Computed values

- Sr2CoCu (space group R3m): r2SCAN meta-GGA (remark: doubtful: the cell isn't fully relaxed) unit-cell volume (hexagonal axes, Z = 3) 368.3 Å³
- LaO (space group F-43m): MACE-MPA-0 (machine-learned potential) unit-cell volume (Z = 4) 173.4 Å³
- MnV3O8 (space group Cm): DFT (PBEsol) unit-cell volume 267.3 Å³, number of atoms in the cell 24
- RhCo (space group P3m1): MACE-MPA-0 (machine-learned potential) unit-cell volume 77.52 Å³, number of formula units Z 3
- SnAlZr6 (space group P4/mmm): DFT (PBEsol) unit-cell volume 166.9 Å³, number of formula units Z 1, volume per atom 20.86 Å³
- SrAuSb (space group Amm2): PET-OMAD-S (machine-learned potential) unit-cell volume (Z = 2) 165.7 Å³
- GeSi2P4 (space group I-4): r2SCAN meta-GGA unit-cell volume (Z = 2) 274.4 Å³
- Li4MgTe3 (space group Ibca): r2SCAN meta-GGA unit-cell volume (Z = 8) 1670 Å³, volume per atom 26.10 Å³
- SnY4La4Ge3S2 (space group Amm2): DFT (PBEsol) unit-cell volume (28 atoms) 788.8 Å³
- BaSrRu2O6 (space group P4/mmm): DFT (PBE) unit-cell volume (10 atoms) 128.5 Å³, volume per atom 12.85 Å³
- CuCs5SbAs (space group R3m): r2SCAN meta-GGA unit-cell volume (hexagonal axes) 1007 Å³, number of formula units Z 3
- SnZnTe2 (space group P4mm): vdW-DF-cx unit-cell volume (4 atoms) 120.5 Å³, volume per atom 30.14 Å³